Calculated properties

r2SCAN run on VPtGe [P21/m] (remark: The state that began with all its spins parallel has lost its moments, and lies 104 meV per spin above this order in r2SCAN, which is far less than parallel spins do in the model. So its spins don't follow the model, and none of these values can be relied on) finished: Néel temperature = 902 K, magnetic transition temperature (MFA) = 1530 K, Curie–Weiss θ = -1380 K, energy span of the magnon dispersion = 620 meV, fastest spin-wave speed = 190 km/s, velocity of the slowest spin waves = 58 km/s